DFT results

| compound | space group | case | method | remark | static dielectric constant | observed |
|---|---|---|---|---|---|---|
| O6ScTaTi | C2/m, no. 12 | - | DFT (r2SCAN) | - | 52.1 | - |
| CuLiS | F-43m, no. 216 | - | PBEsol+U | - | 10.2 | - |
| ordered AlP0.2As0.8 | R3m, no. 160 | +0.5% biaxial strain in the (0001) plane | DFT (PBEsol) | - | 11.4 | - |
| AlGa2N3 | Imm2, no. 44 | - | DFT (r2SCAN) | - | 9.2 | - |
| Ba2GaO6Ta | Fm-3m, no. 225 | - | DFT (r2SCAN) | - | 28.3 | - |
| BiF6Rb | P42/m, no. 84 | - | DFT (r2SCAN) | - | 6.6 | - |
| Li2MoO6Zr | R3, no. 146 | - | DFT (PBE) | - | 36.7 | - |
| 3C-CSi | F-43m, no. 216 | at 2.5 GPa | PW91 | - | 10.2 | CSi (cubic, F-43m) at ambient pressure: static permittivity = 9.72 (298 K, infrared) |
| rhombohedral perovskite BaO3Ti | - | - | DFT-LDA | - | 88.1 | static permittivity = 500 (trigonal perovskite, 173 to 203 K, approximate, below 100 MHz) |
| K2Pd3Te4 | R-3m, no. 166 | - | r2SCAN+rVV10 | - | 11.7 | - |
| Lu2S3 | R-3c | - | DFT (PBEsol) | - | 16.4 | - |
| CdK4P2 | R-3m, no. 166 | - | r2SCAN+rVV10 | - | 7.6 | - |
| F2O8P3Sc | C2, no. 5 | - | DFT (r2SCAN) | - | 3.9 | - |
| ThHf2O6 | P-31m | - | DFT (PBEsol) | - | 23.1 | - |
| Be(N3)Cl | P2/c | - | r2SCAN+rVV10 | - | 4.8 | - |
| wurtzite GaN | - | +1.6% biaxial strain in the (11-20) plane, other dimensions held | DFT (PBEsol) | - | 11.0 | unstrained GaN (wurtzite, P63mc): static permittivity = 8.9 (298 K) |
| Mg2O3Zn | Immm, no. 71 | - | DFT (PBE) | - | 15.1 | - |
| HgRb6Se4 | P63mc, no. 186 | - | r2SCAN+rVV10 | - | 7.5 | - |
| Cs2YAcS4 | P2/m | - | DFT (PBEsol) | - | 13.6 | - |
| O5SbTa | Pm, no. 6 | -1.5% biaxial strain in the (001) plane | DFT (PBEsol) | - | 19.2 | - |
| HgO5Te2 | P21, no. 4 | - | r2SCAN+rVV10 | - | 38.3 | - |
| YScGaN3 | P3m1 | - | DFT (PBEsol) | - | 50.2 | - |
| zinc-blende AlP | F-43m, no. 216 | at 6 GPa | RPBE+D3 | - | 9.9 | AlP (zincblende, F-43m) at ambient pressure: static permittivity = 9.8 |
| HfNiGe | F-43m | - | DFT (PBEsol) | doubtful | 24.0 | - |
| GeHfO4 | P2/c, no. 13 | - | DFT (PBEsol) | - | 13.7 | - |
| K3Au3As2 | R-3m | - | r2SCAN+rVV10 | - | 14.1 | - |
| Al2GaInN4 | P3m1, no. 156 | +3% uniaxial strain along [0001] | DFT (PBE) | doubtful | 11.1 | - |
| As2Ca2Cd | Cmc21, no. 36 | - | r2SCAN+rVV10 | - | 16.9 | - |
| CoP2 | P21/c | - | DFT (r2SCAN) | - | 29.6 | - |
| Cl2Na5S4V | Amm2, no. 38 | - | r2SCAN+rVV10 | - | 7.2 | - |
| cubic perovskite CsF3Hg | - | - | DFT (r2SCAN) | - | 11.8 | - |
| Ce2N3Na | Immm, no. 71 | - | DFT (r2SCAN) | - | 64.7 | - |